Calculated properties

LiF | r2SCAN, harmonic | upper-to-lower edge frequency ratio of the lowest phonon band gap (r2SCAN, 1 if no gap) 1 | zero-point energy (ZPE) calculated with r2SCAN 62.5 meV per atom | entropy of lattice vibrations at 298 K at the r2SCAN level 34.2 J/(mol K) [measured: standard entropy 35.9 J/(mol K) (cubic, 298 K)]
LiRh$_{2}$Sb (space group Fm-3m) | PBEsol, quasi-harmonic to first order, at constant pressure, with the electrons' part, if any | constant-pressure heat capacity at room temperature calculated with PBEsol 92.8 J/(mol K)
Au2ZnP5 (space group F-43m) | a learned potential, quasi-harmonic to first order, at constant pressure, on a structure that the potential relaxed and DFT didn't | C$_{p}$ at room temperature (MLIP) 180.0 J/(mol K)
Dy2NiAs2 (space group P63/mmc) | PBEsol, quasi-harmonic to first order, at constant pressure, with the electrons' part, if any | constant-pressure heat capacity at room temperature calculated with PBEsol 121.5 J/(mol K)